First-principles data

Within r2SCAN meta-GGA, VCr2C2H (#164) is found to have a cell volume V of 51.12 Å³ and a number of formula units Z of 1.

V6O7F5 (#6) was studied in r2SCAN+U, where its cell volume V (18 atoms) equals 193.3 Å³.

Within DFT (PBEsol), Co2Pu (#227) (remark: doubtful) is found to have a cell volume V of 331.1 Å³, a number of formula units Z of 8 and a volume per atom of 13.80 Å³.

LiLaH2F2 (#160) was studied in SevenNet-l3i5+D3(BJ) (machine-learned potential), where its cell volume V (hexagonal axes, Z = 3) equals 222.4 Å³.

Within r2SCAN meta-GGA, rock-salt BaO is found to have a cell volume V of 170.2 Å³ and a number of atoms in the cell of 8.

Within r2SCAN+rVV10, TiYCsS4 (#11) is found to have a cell volume V of 392.0 Å³ and a number of formula units Z of 2.

Within OFR2, galena (PbS) (Fm-3m) is found to have a cell volume V of 206.6 Å³ and a number of atoms in the cell of 8.

Within r2SCAN+rVV10, Hg2BiCsBr6 (#7) is found to have a cell volume V of 684.2 Å³ and a number of formula units Z of 2.

Ga7Si2P7 (#25) was studied in r2SCAN meta-GGA, where its cell volume V (16 atoms) equals 323.7 Å³.

Within PET-OMat-S (machine-learned potential), Mg3Zn2Cd3Se8 (Pm) is found to have a cell volume V (16 atoms) of 434.4 Å³ and a volume per atom of 27.15 Å³.

Zr6NiSn2 (P-62m) was studied in GAM, where its cell volume V (9 atoms) equals 194.7 Å³.

MgZr2 (C2/m) was studied in mBEEF, where its cell volume V equals 139.4 Å³ and its number of formula units Z equals 2.

MgCaSb2 (#59) was studied in DFT (PBEsol), where its cell volume V equals 212.9 Å³ and its number of formula units Z equals 2.

Within MACE-MPA-0 (machine-learned potential), Ru2IrCo (P3m1) is found to have a cell volume V of 160.9 Å³ and a number of formula units Z of 3.

AgTaO3 (Pm-3m) was studied in r2SCAN+rVV10, where its cell volume V equals 61.55 Å³, its number of formula units Z equals 1 and its volume per atom equals 12.31 Å³.

Zn8Ca3 (#71) was studied in r2SCAN meta-GGA, where its cell volume V equals 445.9 Å³ and its number of atoms in the cell equals 22.

V2TaC (#20) was studied in r2SCAN meta-GGA, where its cell volume V equals 205.1 Å³ and its number of atoms in the cell equals 16.

Ba2Rh3In (R-3m) was studied in r2SCAN meta-GGA, where its cell volume V (hexagonal axes) equals 395.3 Å³, its number of atoms in the cell equals 18 and its volume per atom equals 21.96 Å³.

Ni4CoSi10 (#71) was studied in r2SCAN meta-GGA, where its cell volume V equals 383.6 Å³, its number of atoms in the cell equals 30 and its volume per atom equals 12.79 Å³.

Pt3La2Ge (#25) was studied in r2SCAN+rVV10, where its cell volume V (6 atoms) equals 133.9 Å³.

Within r2SCAN meta-GGA, Ac2SeSF2 (#164) is found to have a cell volume V of 134.3 Å³, a number of formula units Z of 1 and a volume per atom of 22.39 Å³.

Ta6Ba7S21 (#15) was studied in r2SCAN meta-GGA, where its cell volume V equals 3344 Å³ and its number of formula units Z equals 4.

Within HSE06 hybrid DFT, Zn3Cu2Ni (#123) is found to have a cell volume V of 75.91 Å³, a number of formula units Z of 1 and a volume per atom of 12.65 Å³.

Within MACE-MPA-0 (machine-learned potential), Sn3AuN (Pm-3m) is found to have a cell volume V (Z = 1) of 102.2 Å³.